Simulation summary

cesium tetrabromopalladate(II) (Cs2PdBr4) (space group No. 136) was studied in r²SCAN+rVV10, where its cell volume (14 atoms) equals 560.3 Å³.